DFT results

r²SCAN run on orthorhombic MnAl6, (110)-oriented surface, Al-terminated, with 2 Al beneath finished: tensile surface stress averaged over directions = 1.0 N/m
r²SCAN run on V2GeC (space group P6_3/mmc), (10-10)-oriented surface, terminated by Ge (out of V2Ge), with 2 V (out of V2Ge) and 2 C beneath finished: tensile surface stress averaged over directions = 2.3 N/m
r2SCAN+rVV10 run on C4H4BrCsN2O3 (space group P2_1/c), (100)-oriented surface, H-terminated, with H and O beneath finished: tensile surface stress averaged over directions = 0.3 N/m
r2SCAN+rVV10 run on KSn2Br5 (space group I4/mcm), (102)-oriented surface, Sn-terminated, with Br beneath finished: tensile surface stress averaged over directions = 0.1 N/m
r²SCAN run on BaSi2O2N2 (space group Pbcn), (110)-oriented surface, SiN-terminated, with O beneath finished: tensile surface stress averaged over directions = -0.4 N/m
r2SCAN+rVV10 run on MoO2(NO3)2 (space group P21/c), (001) surface, ending in O over N finished: tensile surface stress averaged over directions = 0.0 N/m
r²SCAN run on Pd8In2Se (space group P4/mmm), (101)-oriented surface, terminated by half a plane of Pd, with Pd and Pd beneath finished: tensile surface stress averaged over directions = 1.0 N/m
r2SCAN+rVV10 run on PbTe (space group Pm-3m), (221)-oriented surface, terminated by half a plane of Pb, with Te beneath finished: tensile surface stress averaged over directions = -0.2 N/m
r²SCAN run on Mn (space group P4132), (100) surface, ending in 2 Mn over Mn finished: tensile surface stress averaged over directions = 0.3 N/m
r²SCAN run on Hf4AlSi4 (space group C2/m), (001)-oriented surface, terminated by half a plane of Al, with HfSi beneath finished: tensile surface stress averaged over directions = 1.7 N/m
r²SCAN run on MgNb2O6 (space group Pbcn), (100) surface, ending in half a plane of Mg over O finished: tensile surface stress averaged over directions = -3.2 N/m
r²SCAN run on lacunar spinel GaV4Se8 (space group F-43m), (110)-oriented surface, Se-terminated, with Se and V beneath finished: tensile surface stress averaged over directions = -0.1 N/m